- ScTi2AsO6 (R3): PBEsol unit cell volume (hexagonal axes, 30 atoms) 343.3 Å³
- AsGaSe2Te (R3m): rev-vdW-DF2 unit cell volume (hexagonal axes) 372.4 Å³, number of atoms in the cell 15, volume per atom 24.83 Å³
- Sc17GaMo3O36 (scandium gallium molybdenum oxide) (P1): r²SCANh unit cell volume (57 atoms) 637.8 Å³, volume per atom 11.19 Å³
- InRuO3 (indium ruthenium oxide) (Pnma): TM unit cell volume 225.3 Å³, number of formula units Z 4
- Sn2S3Se (Cm): LDA unit cell volume 536.7 Å³, number of formula units Z 4
- MoSi5C6 (P3m1): r²SCAN+D3(BJ) unit cell volume (Z = 1) 127.8 Å³
- Nb-V-Mo compound NbVMo2 (F-43m): LDA unit cell volume (Z = 4) 238.7 Å³
- Ba5(BO3)3Br (C222_1): r2SCAN unit cell volume (72 atoms) 1262 Å³
- CsTlBa2I6 (cesium thallium barium iodide) (Pmn2_1): PBE unit cell volume 1077 Å³, number of atoms in the cell 20, volume per atom 53.84 Å³
- CuAl (P-6m2): PBE unit cell volume 27.52 Å³, number of atoms in the cell 2
- TiSeS (P-3m1): r²SCAN+rVV10 unit cell volume (Z = 2) 124.4 Å³
- Na2Zr2Sb2O (I4/mmm): r2SCAN unit cell volume (Z = 2) 324.0 Å³, volume per atom 23.14 Å³
- W-Ag compound W2Ag (I4/mmm): PET-OMat-S (machine-learned potential) unit cell volume 98.95 Å³, number of atoms in the cell 6, volume per atom 16.49 Å³
- Y4SbS2 (Cmcm): r2SCAN unit cell volume (Z = 4) 694.1 Å³
- Ag3NbS2Te2 (Cmm2): r2SCAN unit cell volume (Z = 2) 482.1 Å³, volume per atom 30.13 Å³
- BaAcO2Br (I4mm): MACE-MPA-0 (machine-learned potential) unit cell volume 265.0 Å³, number of atoms in the cell 10